| Compound | Symmetry | Functional | Result |
|---|---|---|---|
| Ca₃SiO₄Cl₂ | P2₁/c | r2SCAN meta-GGA | volume of the conventional unit cell 688.0 Å³; number of formula units Z 4; volume per atom 17.20 Å³ |
| CoRu₃Sb₉Te₃ | R3 | r2SCAN meta-GGA | volume of the conventional unit cell (hexagonal axes) 1199 Å³; number of formula units Z 3 |
| Ba₂Gd₂Sn₃Te₈ | P2 | r²SCAN+rVV10 | volume of the conventional unit cell (Z = 1) 544.8 Å³ |
| Cs4RbK3I8 | R-3m | r²SCAN+rVV10 | volume of the conventional unit cell (hexagonal axes) 2406 Å³; number of atoms in the cell 48; volume per atom 50.13 Å³ |
| Zr2Ta3Cr | R-3m | r2SCAN meta-GGA | volume of the conventional unit cell (hexagonal axes) 340.4 Å³; number of atoms in the cell 18; volume per atom 18.91 Å³ |
| Zn₂InO₄ | P-1 | r²SCAN+rVV10 | volume of the conventional unit cell (Z = 8) 717.4 Å³; volume per atom 12.81 Å³ |
| Mg₄OsN₄ | P-43m | DFT (PBEsol) | volume of the conventional unit cell 111.6 Å³; number of atoms in the cell 9; volume per atom 12.40 Å³ |
| Co4CdSi3 | R3 | DFT (PBEsol) | volume of the conventional unit cell (hexagonal axes) 282.1 Å³; number of formula units Z 3 |
| Fe₂As₂N₃Br₃ | P1 | rVV10 | volume of the conventional unit cell 221.6 Å³; number of atoms in the cell 10; volume per atom 22.16 Å³ |
| Al₄BNP₄ | R3m | MACE-MPA-0 (machine-learned potential) | volume of the conventional unit cell (hexagonal axes) 501.8 Å³; number of atoms in the cell 30; volume per atom 16.73 Å³ |
| LiAuTe | P6₃mc | r²SCAN+rVV10 | volume of the conventional unit cell (Z = 2) 131.7 Å³ |
| HfSi₂GeO₈ | Cmm2 | DFT (PBEsol) | volume of the conventional unit cell 224.9 Å³; number of atoms in the cell 24 |
| NbTi₃O₈ | P2/m | PET-OMAD-S (machine-learned potential) | volume of the conventional unit cell 128.0 Å³; number of atoms in the cell 12; volume per atom 10.66 Å³ |
| HfTiS4 | P21/m | DFT (PBEsol) | volume of the conventional unit cell 217.3 Å³; number of atoms in the cell 12 |
| face-centered cubic Ni | - | DFT (PBEsol) | volume of the conventional unit cell 41.54 Å³; number of atoms in the cell 4 |
| Nb₇Mo | P4/mmm | r²SCAN+D3(BJ) | volume of the conventional unit cell (8 atoms) 138.8 Å³; volume per atom 17.35 Å³ |